Calculated properties

1. monoclinic AuAgS₄ [P2/c]: r2SCAN meta-GGA energy above the convex hull 14 meV/atom, atomisation energy per atom 3.09 eV atom⁻¹, ρ_calc 5.73 g cm⁻³, E_form (SOC) -0.074 eV atom⁻¹
2. orthorhombic Sc₂SrSe₄ [Pnma]: r2SCAN+rVV10 energy above the convex hull 0.0 meV/atom, atomisation energy per atom 5.15 eV atom⁻¹, ρ_calc 4.78 g cm⁻³
3. BaEuZr2O6 [P4/mmm]: r2SCAN meta-GGA energy above the convex hull 40 meV/atom, atomisation energy per atom 6.81 eV atom⁻¹, ρ_calc 6.49 g cm⁻³
4. cubic LaNaFr₂Br₆ [Fm3̄m]: r2SCAN+rVV10 energy above the convex hull 4 meV/atom, ρ_calc 4.75 g cm⁻³, E_form (SOC) -2.096 eV atom⁻¹
5. rhombohedral PtCaSr₃O₆ [R3̄c]: r2SCAN meta-GGA energy above the convex hull 0.0 meV/atom, atomisation energy per atom 5.31 eV atom⁻¹, ρ_calc 6.27 g cm⁻³, E_form (SOC) -2.571 eV atom⁻¹
6. Rb3GaSe3 [C2/m]: r2SCAN+rVV10 energy above the convex hull 7 meV/atom, atomisation energy per atom 3.21 eV atom⁻¹, ρ_calc 3.86 g cm⁻³
7. tetragonal ScCs₂I₅ [I4mm]: r2SCAN+rVV10 energy above the convex hull 66 meV/atom, atomisation energy per atom 3.22 eV atom⁻¹, ρ_calc 4.00 g cm⁻³, E_form (SOC) -1.577 eV atom⁻¹
8. triclinic FeLi₂Si₄O₁₀ [P1̄]: r2SCAN+U energy above the convex hull 52 meV/atom, ρ_calc 2.77 g cm⁻³